First-principles data

Ti3Pd4 [R-3], Co substituting for Pd (8-fold site), 1 in 16
functional: MACE-MPA-0 (machine-learned potential)
ΔE<sub>sub</sub>: 0.12 eV

CuYMg<sub>4</sub> [No. 65], Cd<sub>Mg</sub> defect (site 2 of 6), 1-in-32 replacement
functional: MS0
remark: doubtful: it includes the strain energy of another functional's geometry
ΔE<sub>sub</sub>: -0.36 eV

CrNaSe<sub>2</sub> [No. 160], Cl<sub>Se</sub> defect (site 2 of 2), 1-in-14 replacement
functional: HSE
remark: doubtful: it includes the strain energy of another functional's geometry
ΔE<sub>sub</sub>: -0.02 eV

Rb2Co2NiS4 [Fmmm], Fe substituting for Ni, 1 in 4
functional: GGA-PBEsol
ΔE<sub>sub</sub>: 0.21 eV

akermanite MgCa<sub>2</sub>Si<sub>2</sub>O<sub>7</sub>, Au<sub>Mg</sub> defect, 1-in-4 replacement
functional: GGA-PBEsol
ΔE<sub>sub</sub>: 7.44 eV

CrHfN [No. 129], Ni<sub>Cr</sub> defect, 1-in-8 replacement
functional: GGA-PBEsol
remark: doubtful
ΔE<sub>sub</sub>: 0.40 eV

Ba3Ti2PbO9 [P-3m1], N substituting for O (next to 2 Ti), 1 in 18
functional: HSE
remark: doubtful: the run may have ended in a false, metastable or unconverged electronic or spin state
ΔE<sub>sub</sub>: 5.47 eV

ε-Ni<sub>3</sub>N, Sn<sub>Ni</sub> defect, 1-in-18 replacement
functional: GGA-PBEsol
ΔE<sub>sub</sub>: 1.59 eV

AlFe<sub>3</sub> [No. 225], Cd<sub>Fe</sub> defect (next to 8 Fe), 1-in-24 replacement
functional: GGA-PBEsol
ΔE<sub>sub</sub>: 1.84 eV

Sc<sub>3</sub>Se<sub>2</sub> [No. 62], W<sub>Sc</sub> defect (site 2 of 3), 1-in-24 replacement
functional: r2SCAN+SOC
remark: doubtful: it includes the strain energy of another functional's geometry
ΔE<sub>sub</sub>: 3.51 eV

MoV<sub>5</sub>Si<sub>2</sub> [No. 115], Fe<sub>V</sub> defect (site 1 of 2), 1-in-20 replacement
functional: GGA-PBEsol
ΔE<sub>sub</sub>: -0.26 eV

ordered Ba<sub>2</sub>AsCl<sub>0.5</sub>I<sub>0.5</sub> [No. 10], Se<sub>Cl</sub> defect, 1-in-4 replacement
functional: r²SCAN
ΔE<sub>sub</sub>: 1.38 eV